orthorhombic Ge2 Mn5 Sn1 (space group Pbam, No. 55) / DFT-PBE / volume of the unit cell 223.7 Å³ / number of formula units Z 2